DFT results

In3VO6 (space group R-3), start: r²SCAN+U by G0W0 from r²SCAN+U with spin-orbit coupling -> spin splitting of the conduction band edge (G0W0 on r2SCAN+U with SOC) 0.09 eV